Calculated properties

interface of InₓAl₁₋ₓAs (x = 0.9375) with GaSb, (001) orientation, at the in-plane lattice constant of InAs by HSE06+SOC → conduction band offset E_c(GaSb) − E_c(In₀.₉₃₇₅Al₀.₀₆₂₅As) 0.824 eV, valence band offset E_v(In₀.₉₃₇₅Al₀.₀₆₂₅As) − E_v(GaSb) -0.608 eV, calculated energy gap of In₀.₉₃₇₅Al₀.₀₆₂₅As 0.394 eV, calculated energy gap of GaSb 0.610 eV
interface of InAs₁₋ₓSbₓ (x = 0.375) with InAs, (001) orientation, at the in-plane lattice constant of GaSb by HSE06+SOC (remark: a layer has next to no gap) → conduction band offset E_c(InAs) − E_c(InAs₀.₆₂₅Sb₀.₃₇₅) -0.164 eV, valence band offset E_v(InAs₀.₆₂₅Sb₀.₃₇₅) − E_v(InAs) 0.405 eV, calculated energy gap of InAs₀.₆₂₅Sb₀.₃₇₅ 0.022 eV, calculated energy gap of InAs 0.263 eV
interface of GaSb with AlₓGa₁₋ₓSb (x = 0.125), (110) orientation, at the in-plane lattice constant of GaSb by HSE06+SOC → conduction band offset E_c(Al₀.₁₂₅Ga₀.₈₇₅Sb) − E_c(GaSb) 0.070 eV, valence band offset E_v(GaSb) − E_v(Al₀.₁₂₅Ga₀.₈₇₅Sb) 0.051 eV, calculated energy gap of GaSb 0.593 eV, calculated energy gap of Al₀.₁₂₅Ga₀.₈₇₅Sb 0.714 eV
interface of InP with In₀.₆₂₅Ga₀.₃₇₅As₀.₄₃₇₅P₀.₅₆₂₅, (001) orientation, at the in-plane lattice constant of InP by HSE06+SOC → conduction band offset E_c(In₀.₆₂₅Ga₀.₃₇₅As₀.₄₃₇₅P₀.₅₆₂₅) − E_c(InP) -0.109 eV, valence band offset E_v(InP) − E_v(In₀.₆₂₅Ga₀.₃₇₅As₀.₄₃₇₅P₀.₅₆₂₅) -0.268 eV, calculated energy gap of InP 1.384 eV, calculated energy gap of In₀.₆₂₅Ga₀.₃₇₅As₀.₄₃₇₅P₀.₅₆₂₅ 1.007 eV
interface of In₀.₃₁₂₅Ga₀.₆₈₇₅As₀.₇₅Sb₀.₂₅ with In₀.₃₁₂₅Al₀.₆₈₇₅As₀.₃₇₅Sb₀.₆₂₅, (001) orientation, at the in-plane lattice constant of InP by HSE06+SOC → conduction band offset E_c(In₀.₃₁₂₅Al₀.₆₈₇₅As₀.₃₇₅Sb₀.₆₂₅) − E_c(In₀.₃₁₂₅Ga₀.₆₈₇₅As₀.₇₅Sb₀.₂₅) 0.840 eV, valence band offset E_v(In₀.₃₁₂₅Ga₀.₆₈₇₅As₀.₇₅Sb₀.₂₅) − E_v(In₀.₃₁₂₅Al₀.₆₈₇₅As₀.₃₇₅Sb₀.₆₂₅) -0.160 eV, calculated energy gap of In₀.₃₁₂₅Ga₀.₆₈₇₅As₀.₇₅Sb₀.₂₅ 0.495 eV, calculated energy gap of In₀.₃₁₂₅Al₀.₆₈₇₅As₀.₃₇₅Sb₀.₆₂₅ 1.17 eV
interface of InAs with AlAs₀.₅P₀.₀₆₂₅Sb₀.₄₃₇₅, (001) orientation, at the in-plane lattice constant of InP by HSE06+SOC → conduction band offset E_c(AlAs₀.₅P₀.₀₆₂₅Sb₀.₄₃₇₅) − E_c(InAs) 0.979 eV, valence band offset E_v(InAs) − E_v(AlAs₀.₅P₀.₀₆₂₅Sb₀.₄₃₇₅) 0.207 eV, calculated energy gap of InAs 0.319 eV, calculated energy gap of AlAs₀.₅P₀.₀₆₂₅Sb₀.₄₃₇₅ 1.50 eV
interface of InₓAl₁₋ₓAs (x = 0.8125) with Al₀.₆₂₅Ga₀.₃₇₅As₀.₁₈₇₅Sb₀.₈₁₂₅, (001) orientation, at the in-plane lattice constant of In₀.₈₇₅Al₀.₁₂₅As by HSE06+SOC → conduction band offset E_c(Al₀.₆₂₅Ga₀.₃₇₅As₀.₁₈₇₅Sb₀.₈₁₂₅) − E_c(In₀.₈₁₂₅Al₀.₁₈₇₅As) 1.11 eV, valence band offset E_v(In₀.₈₁₂₅Al₀.₁₈₇₅As) − E_v(Al₀.₆₂₅Ga₀.₃₇₅As₀.₁₈₇₅Sb₀.₈₁₂₅) -0.401 eV, calculated energy gap of In₀.₈₁₂₅Al₀.₁₈₇₅As 0.676 eV, calculated energy gap of Al₀.₆₂₅Ga₀.₃₇₅As₀.₁₈₇₅Sb₀.₈₁₂₅ 1.39 eV
interface of HgₓZn₁₋ₓS (x = 0.5) with GaAs, (110) orientation, at the in-plane lattice constant of GaAs by HSE06+SOC (remark: this method failed a lab check: barrier for electrons) → conduction band offset E_c(GaAs) − E_c(Hg₀.₅Zn₀.₅S) 0.756 eV
Al0.25Ga0.75N/GaN on GaN(10−10) by HSE06+SOC → conduction band offset E_c(GaN) − E_c(Al₀.₂₅Ga₀.₇₅N) -0.240 eV, calculated energy gap of Al₀.₂₅Ga₀.₇₅N 3.620 eV, calculated energy gap of GaN 3.222 eV [experiment: the interface of GaN with Al0.25Ga0.75N: conduction band offset 0.36 eV (in size)]
interface of ZnₓCd₁₋ₓTe (x = 0.0625) with MgTe, (001) orientation, at the in-plane lattice constant of Zn₀.₁₈₇₅Cd₀.₈₁₂₅Te by HSE06+SOC → conduction band offset E_c(MgTe) − E_c(Zn₀.₀₆₂₅Cd₀.₉₃₇₅Te) 0.990 eV, valence band offset E_v(Zn₀.₀₆₂₅Cd₀.₉₃₇₅Te) − E_v(MgTe) 0.736 eV, calculated energy gap of Zn₀.₀₆₂₅Cd₀.₉₃₇₅Te 1.28 eV, calculated energy gap of MgTe 3.01 eV
NaTa0.25Nb0.75O3/LaAl0.5Sc0.5O3 on NaTa0.25Nb0.75O3(001) by a dielectric-dependent hybrid+SOC (remark: this method failed a lab check: barrier for electrons) → conduction band offset E_c(LaAl₀.₅Sc₀.₅O₃) − E_c(NaTa₀.₂₅Nb₀.₇₅O₃) 2.913 eV
interface of Si₁₋ₓGeₓ (x = 0.78125) with Si₁₋ₓGeₓ (x = 0.25), (001) orientation, at the in-plane lattice constant of Si₀.₂₁₈₇₅Ge₀.₇₈₁₂₅ by HSE06+SOC → conduction band offset E_c(Si₀.₇₅Ge₀.₂₅) − E_c(Si₀.₂₁₈₇₅Ge₀.₇₈₁₂₅) -0.540 eV, valence band offset E_v(Si₀.₂₁₈₇₅Ge₀.₇₈₁₂₅) − E_v(Si₀.₇₅Ge₀.₂₅) 0.292 eV, calculated energy gap of Si₀.₂₁₈₇₅Ge₀.₇₈₁₂₅ 0.933 eV, calculated energy gap of Si₀.₇₅Ge₀.₂₅ 0.685 eV
interface of PbZrₓTi₁₋ₓO₃ (x = 0.25) with CaSnO₃, (001) orientation, at the in-plane lattice constant of SrTiO₃ by a dielectric-dependent hybrid+SOC (remark: this method failed a lab check: barrier for electrons) → conduction band offset E_c(CaSnO₃) − E_c(PbZr₀.₂₅Ti₀.₇₅O₃) 0.765 eV
interface of InAs₁₋ₓSbₓ (x = 0.0625) with In₀.₁₈₇₅Al₀.₈₁₂₅As₀.₆₈₇₅Sb₀.₃₁₂₅, (001) orientation, at the in-plane lattice constant of InAs by HSE06+SOC → conduction band offset E_c(In₀.₁₈₇₅Al₀.₈₁₂₅As₀.₆₈₇₅Sb₀.₃₁₂₅) − E_c(InAs₀.₉₃₇₅Sb₀.₀₆₂₅) 1.10 eV, valence band offset E_v(InAs₀.₉₃₇₅Sb₀.₀₆₂₅) − E_v(In₀.₁₈₇₅Al₀.₈₁₂₅As₀.₆₈₇₅Sb₀.₃₁₂₅) 0.0471 eV, calculated energy gap of InAs₀.₉₃₇₅Sb₀.₀₆₂₅ 0.212 eV, calculated energy gap of In₀.₁₈₇₅Al₀.₈₁₂₅As₀.₆₈₇₅Sb₀.₃₁₂₅ 1.36 eV
interface of La₀.₅Y₀.₅Al₀.₂₅Sc₀.₇₅O₃ with KₓAg₁₋ₓNbO₃ (x = 0.5), (001) orientation, at the in-plane lattice constant of K₀.₅Ag₀.₅NbO₃ by a dielectric-dependent hybrid+SOC (remark: this method failed a lab check: barrier for electrons) → conduction band offset E_c(K₀.₅Ag₀.₅NbO₃) − E_c(La₀.₅Y₀.₅Al₀.₂₅Sc₀.₇₅O₃) -3.238 eV
interface of Si₁₋ₓGeₓ (x = 0.84375) with Si₁₋ₓGeₓ (x = 0.28125), (110) orientation, at the in-plane lattice constant of Si₀.₂₅Ge₀.₇₅ by HSE06+SOC → conduction band offset E_c(Si₀.₇₁₈₇₅Ge₀.₂₈₁₂₅) − E_c(Si₀.₁₅₆₂₅Ge₀.₈₄₃₇₅) -0.343 eV, valence band offset E_v(Si₀.₁₅₆₂₅Ge₀.₈₄₃₇₅) − E_v(Si₀.₇₁₈₇₅Ge₀.₂₈₁₂₅) 0.381 eV, calculated energy gap of Si₀.₁₅₆₂₅Ge₀.₈₄₃₇₅ 0.885 eV, calculated energy gap of Si₀.₇₁₈₇₅Ge₀.₂₈₁₂₅ 0.923 eV
Al0.75Ga0.25P/GaAs0.3125P0.6875 on GaP(001) by HSE06+SOC → conduction band offset E_c(GaAs₀.₃₁₂₅P₀.₆₈₇₅) − E_c(Al₀.₇₅Ga₀.₂₅P) 0.444 eV, valence band offset E_v(Al₀.₇₅Ga₀.₂₅P) − E_v(GaAs₀.₃₁₂₅P₀.₆₈₇₅) -0.712 eV, calculated energy gap of Al₀.₇₅Ga₀.₂₅P 2.206 eV, calculated energy gap of GaAs₀.₃₁₂₅P₀.₆₈₇₅ 1.939 eV
LaScO3/SrZr0.25Sn0.75O3 on LaScO3(001) by a dielectric-dependent hybrid+SOC (remark: this method failed a lab check: barrier for electrons) → conduction band offset E_c(SrZr₀.₂₅Sn₀.₇₅O₃) − E_c(LaScO₃) -1.396 eV
interface of Si₁₋ₓGeₓ (x = 0.25) with Si₁₋ₓGeₓ (x = 0.03125), (110) orientation, at the in-plane lattice constant of Si₀.₇₅Ge₀.₂₅ by HSE06+SOC → conduction band offset E_c(Si₀.₉₆₈₇₅Ge₀.₀₃₁₂₅) − E_c(Si₀.₇₅Ge₀.₂₅) -0.118 eV, valence band offset E_v(Si₀.₇₅Ge₀.₂₅) − E_v(Si₀.₉₆₈₇₅Ge₀.₀₃₁₂₅) 0.138 eV, calculated energy gap of Si₀.₇₅Ge₀.₂₅ 1.035 eV, calculated energy gap of Si₀.₉₆₈₇₅Ge₀.₀₃₁₂₅ 1.056 eV
interface of AlₓGa₁₋ₓSb (x = 0.1875) with AlSb, (001) orientation, at the in-plane lattice constant of GaSb by HSE06+SOC → conduction band offset E_c(AlSb) − E_c(Al₀.₁₈₇₅Ga₀.₈₁₂₅Sb) 0.290 eV, valence band offset E_v(Al₀.₁₈₇₅Ga₀.₈₁₂₅Sb) − E_v(AlSb) 0.366 eV, calculated energy gap of Al₀.₁₈₇₅Ga₀.₈₁₂₅Sb 0.800 eV, calculated energy gap of AlSb 1.456 eV
interface of BaₓSr₁₋ₓHfO₃ (x = 0.5) with KTaₓNb₁₋ₓO₃ (x = 0.5), (001) orientation, at the in-plane lattice constant of Sr₀.₅Pb₀.₅SnO₃ by a dielectric-dependent hybrid+SOC (remark: this method failed a lab check: barrier for electrons) → conduction band offset E_c(KTa₀.₅Nb₀.₅O₃) − E_c(Ba₀.₅Sr₀.₅HfO₃) -2.418 eV
interface of Si₁₋ₓGeₓ (x = 0.9375) with Si, (001) orientation, at the in-plane lattice constant of Si₀.₂₅Ge₀.₇₅ by HSE06+SOC → conduction band offset E_c(Si) − E_c(Si₀.₀₆₂₅Ge₀.₉₃₇₅) -0.739 eV, valence band offset E_v(Si₀.₀₆₂₅Ge₀.₉₃₇₅) − E_v(Si) 0.589 eV, calculated energy gap of Si₀.₀₆₂₅Ge₀.₉₃₇₅ 0.778 eV, calculated energy gap of Si 0.627 eV
interface of KNbO₃ with Ba₀.₅Pb₀.₅Sn₀.₂₅Ti₀.₇₅O₃, (001) orientation, at the in-plane lattice constant of La₀.₅Y₀.₅ScO₃ by a dielectric-dependent hybrid+SOC (remark: this method failed a lab check: barrier for electrons) → conduction band offset E_c(Ba₀.₅Pb₀.₅Sn₀.₂₅Ti₀.₇₅O₃) − E_c(KNbO₃) 0.387 eV
interface of β-AlGaO₃ with β-(AlₓGa₁₋ₓ)₂O₃ (x = 0.375), (2̄01) orientation, at the in-plane lattice constant of β-Ga₂O₃ by a dielectric-dependent hybrid+SOC → conduction band offset E_c(β-Al₀.₇₅Ga₁.₂₅O₃) − E_c(β-AlGaO₃) -0.260 eV, calculated energy gap of β-AlGaO₃ 6.054 eV, calculated energy gap of β-Al₀.₇₅Ga₁.₂₅O₃ 5.731 eV